DFT-r2SCAN run on Rh3Fe2Cr (#65) finished: ω_p = 2.68 eV, RMS Fermi velocity = 2.25 ×10⁵ m/s, bulk resistivity × electron mean free path = 18.4 ×10⁻¹⁶ Ω m², min. plasma freq. = 2.51 eV, maximum plasma energy ħω_p = 2.86 eV, resistivity–mean free path product along the best axis = 16.5 ×10⁻¹⁶ Ω m²
DFT-r2SCAN run on Al3InAg4Sr2 (#115) finished: ω_p = 5.20 eV, RMS Fermi velocity = 7.28 ×10⁵ m/s, bulk resistivity × electron mean free path = 13.9 ×10⁻¹⁶ Ω m², min. plasma freq. = 3.95 eV, maximum plasma energy ħω_p = 5.72 eV, resistivity–mean free path product along the best axis = 11.2 ×10⁻¹⁶ Ω m²